r2SCAN+rVV10+SOC predicts that the beryllium mercury zinc telluride BeHg2ZnTe4 in P-4m2 has an E_form of -0.30 eV/atom.
DFT (PBEsol) predicts that HgIn2Se4 (mercury indium selenide) in I-4 has an E_form of -0.44 eV/atom.
DFT (r2SCAN) gives the barium tin niobium oxide Ba3SnNb2O9 in P-3m1 an E_form of -2.86 eV/atom.
r2SCAN+U predicts that Co2MnV3(PO4)6 in P1 has an E_form of -2.35 eV/atom.
hybrid DFT (HSE06) predicts that GeCu in P63/mmc (remark: doubtful: it includes the strain energy of another functional's geometry) has an E_form of 0.13 eV/atom.
DFT (r2SCAN) gives the europium silicide Eu2Si in Pnma an E_form of -0.54 eV/atom.
DFT (r2SCAN) gives Am(BH4)2 in Fdd2 an E_form of -0.35 eV/atom.
DFT (r2SCAN) gives RhSbSe in P213 an E_form of -0.64 eV/atom.